DFT results

Q: What does PBE give for FeMnO₂ (space group I4₁/amd)?
A: The unit cell volume is 167.6 Å³ and the number of atoms in the cell is 16.

Task: estimate the r²SCAN result for SnRuSr₂O₆ (space group P4/mmm) (remark: doubtful).
Answer: unit cell volume 128.1 Å³, number of atoms in the cell 10 and volume per atom 12.81 Å³

Q: What does PBE give for CrZn₃Cs₂P₄ (space group C222)?
A: The unit cell volume is 489.4 Å³, the number of atoms in the cell is 20 and the volume per atom is 24.47 Å³.

Q: What does r²SCAN give for Ag₅NaAs₂S₈ (space group Pm)?
A: The unit cell volume is 368.5 Å³ and the number of formula units Z is 1.

Q: What does PBEsol give for Rb2CsNbO4 (space group I-42m)?
A: The unit cell volume is 391.7 Å³, the number of atoms in the cell is 16 and the volume per atom is 24.48 Å³.

Q: What does r²SCAN+rVV10 give for Mg₆Sb₅ (space group R3̄c)?
A: The unit cell volume (hexagonal axes, Z = 6) is 1856 Å³.

Q: What does SevenNet-l3i5 (machine-learned potential) give for TiV3Co4Si4 (space group Pm)?
A: The unit cell volume is 147.8 Å³, the number of atoms in the cell is 12 and the volume per atom is 12.32 Å³.

Q: What does r²SCAN give for Bi₂MnBaO₈ (space group C2/m)?
A: The unit cell volume (Z = 2) is 373.4 Å³.

Task: estimate the r²SCAN result for Co₂SbTe (space group P6̄m2).
Answer: unit cell volume 73.08 Å³ and number of formula units Z 1

Task: estimate the SevenNet-l3i5 (machine-learned potential) result for InGa2AlSb3As (space group Cm).
Answer: unit cell volume 476.6 Å³ and number of formula units Z 2

Task: estimate the r²SCAN+D3(BJ) result for Zn5OSe4 (space group I-4m2).
Answer: unit cell volume 393.6 Å³ and number of formula units Z 2

Q: What does r²SCAN give for dirhenium heptoxide (space group R3̄)?
A: The unit cell volume (hexagonal axes) is 426.1 Å³, the number of formula units Z is 3 and the volume per atom is 15.78 Å³.

Q: What does r²SCAN give for Rh₃Tl₂LiF₁₂ (space group R3̄m)?
A: The unit cell volume (hexagonal axes, Z = 3) is 808.9 Å³ and the volume per atom is 14.98 Å³.

Task: estimate the PET-OMAD-S (machine-learned potential) result for NbWSi₄ (space group Cmme).
Answer: unit cell volume 333.1 Å³ and number of atoms in the cell 24

Q: What does PET-OMAD-S (machine-learned potential) give for ScAgSeS (space group R3m)?
A: The unit cell volume (hexagonal axes) is 236.9 Å³, the number of atoms in the cell is 12 and the volume per atom is 19.75 Å³.

Task: estimate the r²SCAN+SOC result for In₅N₂P₂Sb (space group R3m).
Answer: unit cell volume (hexagonal axes) 687.8 Å³ and number of atoms in the cell 30